Computed values

When orthorhombic Pd5PtGe3 (Amm2, #38) is calculated with PBE, the unit cell volume is 280.7 Å³ and the number of formula units Z is 2.

We ran LDA on Cu3Au-type MnZn3 (remark: not the ground state; doubtful) and found that its unit cell volume (Z = 1) is 48.81 Å³.

When cation-ordered rock-salt Li3NbO4 is calculated with PBEsol, the unit cell volume is 587.8 Å³, the number of atoms in the cell is 64 and the volume per atom is 9.184 Å³.

When tetragonal Na2LiAlF6 (I4_122, #98) is calculated with r²SCAN+rVV10, the unit cell volume (Z = 16) is 1829 Å³ and the volume per atom is 11.43 Å³.

When monoclinic Cs2HgCl4 (P2_1/c, #14) is calculated with r2SCAN, the unit cell volume (Z = 4) is 1019 Å³.

When trigonal WMo2CrN4 (P-3m1, #164) is calculated with LAK, the unit cell volume is 78.78 Å³ and the number of formula units Z is 1.

When monoclinic CsPuGeSe3 (P2_1/m, #11) is calculated with r²SCAN+rVV10, the unit cell volume is 402.2 Å³ and the number of atoms in the cell is 12.

When hexagonal ScBe2C2 (P6_3/mmc, #194) is calculated with r2SCAN, the unit cell volume (Z = 2) is 91.10 Å³.

When CsCl-type HfCo is calculated with r2SCAN, the unit cell volume is 31.82 Å³, the number of formula units Z is 1 and the volume per atom is 15.91 Å³.

We ran PBEsol on monoclinic FeCoSn2 (P2/m, #10) and found that its unit cell volume (Z = 3) is 200.6 Å³.

We ran r²SCAN+U on orthorhombic CeLuO3 (Pnma, #62) and found that its unit cell volume is 288.8 Å³, its number of atoms in the cell is 20 and its volume per atom is 14.44 Å³.

When vacancy-ordered double perovskite Rb2PtCl6 is calculated with r2SCAN, the unit cell volume is 997.9 Å³ and the number of atoms in the cell is 36.

When monoclinic V2MoO7 (P2_1/c, #14) is calculated with r²SCAN+U+rVV10, the unit cell volume (Z = 4) is 429.2 Å³ and the volume per atom is 10.73 Å³.

When luzonite Ga3AlAs4 (P-43m) is calculated with GFN1-xTB (tight binding), the unit cell volume is 187.2 Å³ and the number of formula units Z is 1.

When orthorhombic BaO2 (Immm, #71) is calculated with MACE-MPA-0 (machine-learned potential), the unit cell volume (Z = 2) is 112.5 Å³ and the volume per atom is 18.74 Å³.

When Pd5Ag7 (C2/m) is calculated with SevenNet-0 (machine-learned potential), the unit cell volume is 405.4 Å³ and the number of formula units Z is 2.

When monoclinic Cs2O6BrCl (Cm, #8) is calculated with PBE, the unit cell volume is 404.8 Å³ and the number of formula units Z is 2.

We ran r2SCAN on rhombohedral ordered CdS0.5Se0.5 (R3m, #160) and found that its unit cell volume (hexagonal axes) is 650.0 Å³, its number of atoms in the cell is 24 and its volume per atom is 27.08 Å³.

When trigonal Sc4TiMnCo6 (P-3m1, #164) is calculated with PET-OMat-S (machine-learned potential), the unit cell volume (Z = 1) is 169.6 Å³ and the volume per atom is 14.14 Å³.

When trigonal Mo2SbTe3 (P-3m1, #164) is calculated with rev-vdW-DF2, the unit cell volume (Z = 2) is 286.7 Å³.

We ran r2SCAN on CuBe3 (P63/mmc) and found that its unit cell volume is 70.40 Å³ and its number of formula units Z is 2.

When monoclinic Sc2Zn2Si (C2/m, #12) is calculated with LDA, the unit cell volume (Z = 2) is 159.5 Å³.

When tetragonal Lu2Sc2Cu4O4Se3S (I4mm, #107) is calculated with SevenNet-0 (machine-learned potential), the unit cell volume is 481.4 Å³, the number of formula units Z is 2 and the volume per atom is 15.04 Å³.

We ran r²SCAN+rVV10 on GeBi2STe3 (R3m) and found that its unit cell volume (hexagonal axes, Z = 3) is 641.4 Å³.

We ran r2SCAN on monoclinic BaTiO3 (C2/m, #12) and found that its unit cell volume (Z = 4) is 329.0 Å³.

When orthorhombic Co2S (Cmcm, #63) is calculated with rev-vdW-DF2, the unit cell volume (12 atoms) is 165.0 Å³.

We ran r2SCAN on cubic RbNa4Cu3F12 (Im-3, #204) and found that its unit cell volume (Z = 2) is 525.6 Å³.

We ran EAM (force field) on cubic CoFe7 (Fm-3m, #225) and found that its unit cell volume (Z = 4) is 374.7 Å³.

We ran PBEsol on tetragonal Cd2AsI (I-42d, #122) and found that its unit cell volume (16 atoms) is 526.4 Å³.

When monoclinic U2Co6Al19 (C2/m, #12) is calculated with r2SCAN, the unit cell volume (108 atoms) is 1641 Å³ and the volume per atom is 15.19 Å³.

We ran BEEF-vdW on Ru2PdAl2 (Fmm2) and found that its unit cell volume is 282.7 Å³ and its number of formula units Z is 4.

When AgAlO2 (P3m1) is calculated with MACE-MPA-0+D3(BJ) (machine-learned potential), the unit cell volume is 43.91 Å³ and the number of formula units Z is 1.